C20H22B2N2O14 (No. 2) was studied in r2SCAN+rVV10, where its bulk-to-shear modulus ratio equals 2.33, its longitudinal wave speed c_L equals 4.61 km s⁻¹, its shear wave velocity equals 2.41 km s⁻¹, its Debye sound velocity v_D equals 2.69 km s⁻¹, its Debye temperature equals 390 K and its theoretical minimum κ_L equals 1.2 W/mK.
Ca3Sr2P4 (No. 14) was studied in DFT (r2SCAN), where its bulk-to-shear modulus ratio equals 1.49, its longitudinal wave speed c_L equals 5.60 km s⁻¹, its shear wave velocity equals 3.33 km s⁻¹, its Debye sound velocity v_D equals 3.69 km s⁻¹, its Debye temperature equals 376 K and its theoretical minimum κ_L equals 0.80 W/mK.
Ga4Cu3IrSr2 (No. 115) was studied in DFT (r2SCAN) (remark: metallic, and in good metals electrons carry most of the heat), where its bulk-to-shear modulus ratio equals 2.53, its longitudinal wave speed c_L equals 3.94 km s⁻¹, its shear wave velocity equals 2.01 km s⁻¹, its Debye sound velocity v_D equals 2.25 km s⁻¹, its Debye temperature equals 252 K and its theoretical minimum κ_L equals 0.63 W/mK.
Within r2SCAN+rVV10, Bi2Mg2Sr (No. 164) is found to have a bulk-to-shear modulus ratio of 1.46, a longitudinal wave speed c_L of 3.55 km s⁻¹, a shear wave velocity of 2.13 km s⁻¹, a Debye sound velocity v_D of 2.35 km s⁻¹, a Debye temperature of 221 K and a theoretical minimum κ_L of 0.43 W/mK.
PuCsP2S7 (No. 14) was studied in r2SCAN+rVV10, where its bulk-to-shear modulus ratio equals 1.93, its longitudinal wave speed c_L equals 3.23 km s⁻¹, its shear wave velocity equals 1.79 km s⁻¹, its Debye sound velocity v_D equals 1.99 km s⁻¹, its Debye temperature equals 200 K and its theoretical minimum κ_L equals 0.43 W/mK.
Ni3Te2 (No. 11) was studied in DFT (r2SCAN) (remark: metallic, and in good metals electrons carry most of the heat), where its bulk-to-shear modulus ratio equals 2.09, its longitudinal wave speed c_L equals 3.93 km s⁻¹, its shear wave velocity equals 2.12 km s⁻¹, its Debye sound velocity v_D equals 2.37 km s⁻¹, its Debye temperature equals 273 K and its theoretical minimum κ_L equals 0.68 W/mK.
Within DFT (r2SCAN), Y2FeGe2 (C2/m) (remark: metallic, and in good metals electrons carry most of the heat) is found to have a bulk-to-shear modulus ratio of 1.50, a longitudinal wave speed c_L of 5.20 km s⁻¹, a shear wave velocity of 3.09 km s⁻¹, a Debye sound velocity v_D of 3.42 km s⁻¹, a Debye temperature of 373 K and a theoretical minimum κ_L of 0.85 W/mK.
Within DFT (r2SCAN), In4MgCa3 (No. 123) (remark: metallic, and in good metals electrons carry most of the heat) is found to have a bulk-to-shear modulus ratio of 1.88, a longitudinal wave speed c_L of 3.81 km s⁻¹, a shear wave velocity of 2.13 km s⁻¹, a Debye sound velocity v_D of 2.37 km s⁻¹, a Debye temperature of 236 K and a theoretical minimum κ_L of 0.50 W/mK.
BiLa6As2S3 (No. 12) was studied in r2SCAN+rVV10 (remark: metallic, and in good metals electrons carry most of the heat), where its bulk-to-shear modulus ratio equals 1.76, its longitudinal wave speed c_L equals 4.54 km s⁻¹, its shear wave velocity equals 2.58 km s⁻¹, its Debye sound velocity v_D equals 2.87 km s⁻¹, its Debye temperature equals 280 K and its theoretical minimum κ_L equals 0.58 W/mK.
Within r2SCAN+rVV10, TbBr (R-3m) is found to have a bulk-to-shear modulus ratio of 1.73, a longitudinal wave speed c_L of 2.80 km s⁻¹, a shear wave velocity of 1.60 km s⁻¹, a Debye sound velocity v_D of 1.78 km s⁻¹, a Debye temperature of 170 K and a theoretical minimum κ_L of 0.34 W/mK.
Within DFT (r2SCAN), GaCrV4 (No. 12) (remark: metallic, and in good metals electrons carry most of the heat) is found to have a bulk-to-shear modulus ratio of 1.57, a longitudinal wave speed c_L of 5.84 km s⁻¹, a shear wave velocity of 3.43 km s⁻¹, a Debye sound velocity v_D of 3.80 km s⁻¹, a Debye temperature of 475 K and a theoretical minimum κ_L of 1.2 W/mK.
Within DFT (r2SCAN), PtRh3V12 (No. 47) (remark: metallic, and in good metals electrons carry most of the heat) is found to have a bulk-to-shear modulus ratio of 2.04, a longitudinal wave speed c_L of 6.71 km s⁻¹, a shear wave velocity of 3.65 km s⁻¹, a Debye sound velocity v_D of 4.07 km s⁻¹, a Debye temperature of 510 K and a theoretical minimum κ_L of 1.4 W/mK.
AlPd4La (No. 65) was studied in DFT (r2SCAN) (remark: metallic, and in good metals electrons carry most of the heat), where its bulk-to-shear modulus ratio equals 2.95, its longitudinal wave speed c_L equals 4.61 km s⁻¹, its shear wave velocity equals 2.23 km s⁻¹, its Debye sound velocity v_D equals 2.50 km s⁻¹, its Debye temperature equals 283 K and its theoretical minimum κ_L equals 0.73 W/mK.
Within DFT (r2SCAN), VRu2Rh (P4/mmm) (remark: metallic, and in good metals electrons carry most of the heat) is found to have a bulk-to-shear modulus ratio of 1.92, a longitudinal wave speed c_L of 6.73 km s⁻¹, a shear wave velocity of 3.73 km s⁻¹, a Debye sound velocity v_D of 4.16 km s⁻¹, a Debye temperature of 521 K and a theoretical minimum κ_L of 1.4 W/mK.
Mn3Cu2O8 (No. 12) was studied in r2SCAN+U, where its bulk-to-shear modulus ratio equals 2.14, its longitudinal wave speed c_L equals 6.96 km s⁻¹, its shear wave velocity equals 3.73 km s⁻¹, its Debye sound velocity v_D equals 4.17 km s⁻¹, its Debye temperature equals 575 K and its theoretical minimum κ_L equals 1.7 W/mK.
Within r2SCAN+U, Fe2Na4O5 (No. 14) is found to have a bulk-to-shear modulus ratio of 2.03, a longitudinal wave speed c_L of 5.79 km s⁻¹, a shear wave velocity of 3.16 km s⁻¹, a Debye sound velocity v_D of 3.52 km s⁻¹, a Debye temperature of 442 K and a theoretical minimum κ_L of 1.2 W/mK.